Simulation summary

## MgInGaO4 (R3m)
DFT-r2SCAN results
total magnetic moment per formula unit: 0.00 Bohr magnetons

## Fe6InGaH2 (No. 225)
DFT-r2SCAN results
net moment: 15.18 μB/formula unit

## SrY4Se5 (No. 166)
DFT-r2SCAN results
magnetic moment: 0.00 μB/formula unit

## Mn2IrH6 (No. 166)
DFT-r2SCAN results
total spin moment: 0.00 μB per formula unit

## Li3PaO4 (No. 139)
DFT-r2SCAN results
total spin moment per formula unit: 0.00 μB

## LiTlI2 (No. 194)
r2SCAN+rVV10 results
magnetic moment per formula unit: 0.00 μB

## TiPoO4 (P21212)
r2SCANh results
magnetic moment per formula unit: 0.00 μB

## Ti3Cu3Sb4 (No. 156)
r2SCAN+rVV10 results
total spin moment: 0.00 μB per formula unit